Calculated properties

calcium titanium oxide (Ca2Ti7O16) (R-3, no. 148), 300 K; r2SCAN meta-GGA; cubic force at classical thermal amplitudes (% of harmonic): 12; percentage contribution of four-phonon processes to the scattering of heat-carrying phonons: 11; coherence contribution to lattice thermal conductivity in percent: 39
potassium samarium iridium oxide (K2Sm2IrO7) (R-3c, no. 167), 600 K; r2SCAN meta-GGA; cubic force at classical thermal amplitudes (% of harmonic): 23; percentage contribution of four-phonon processes to the scattering of heat-carrying phonons: 16; coherence contribution to lattice thermal conductivity in percent: 26
zeta-Fe2N-type W2C, 600 K; r2SCAN meta-GGA; cubic force at classical thermal amplitudes (% of harmonic): 19; percentage contribution of four-phonon processes to the scattering of heat-carrying phonons: 14; coherence contribution to lattice thermal conductivity in percent: 1
Ca3RhO6 (R-3), at 300 K; r2SCAN meta-GGA; cubic force at classical thermal amplitudes (% of harmonic): 16; percentage contribution of four-phonon processes to the scattering of heat-carrying phonons: 3; coherence contribution to lattice thermal conductivity in percent: 6
La2SiO5 (C2/c), at 300 K; r2SCAN meta-GGA; cubic force at classical thermal amplitudes (% of harmonic): 14; percentage contribution of four-phonon processes to the scattering of heat-carrying phonons: 19; coherence contribution to lattice thermal conductivity in percent: 23
Y3AgGeS7 (P63, no. 173), 300 K; r2SCAN meta-GGA; cubic force at classical thermal amplitudes (% of harmonic): 17; percentage contribution of four-phonon processes to the scattering of heat-carrying phonons: 9; coherence contribution to lattice thermal conductivity in percent: 18
lithium tungsten oxide (Li2W2O7) (P-1, no. 2), 300 K; r2SCAN meta-GGA; cubic force at classical thermal amplitudes (% of harmonic): 15; percentage contribution of four-phonon processes to the scattering of heat-carrying phonons: 7; coherence contribution to lattice thermal conductivity in percent: 9
BeCdGe2As4 (I-4), at 600 K; r2SCAN meta-GGA; cubic force at classical thermal amplitudes (% of harmonic): 23; percentage contribution of four-phonon processes to the scattering of heat-carrying phonons: 18; coherence contribution to lattice thermal conductivity in percent: 1
sodium titanium oxide (Na2Ti3O7) (P21/m, no. 11), 300 K; r2SCAN meta-GGA; cubic force at classical thermal amplitudes (% of harmonic): 15; percentage contribution of four-phonon processes to the scattering of heat-carrying phonons: 21; coherence contribution to lattice thermal conductivity in percent: 39
B1 ScN, 300 K; r2SCAN meta-GGA; cubic force at classical thermal amplitudes (% of harmonic): 10; percentage contribution of four-phonon processes to the scattering of heat-carrying phonons: 5; coherence contribution to lattice thermal conductivity in percent: 0.00
yttrium bismuth selenide (YBiSe3) (R3m, no. 160), 600 K; r²SCAN+rVV10; cubic force at classical thermal amplitudes (% of harmonic): 26; percentage contribution of four-phonon processes to the scattering of heat-carrying phonons: 12; coherence contribution to lattice thermal conductivity in percent: 7
4H-Ge (P63/mmc, no. 194), 600 K; r2SCAN meta-GGA; cubic force at classical thermal amplitudes (% of harmonic): 21; percentage contribution of four-phonon processes to the scattering of heat-carrying phonons: 15; coherence contribution to lattice thermal conductivity in percent: 1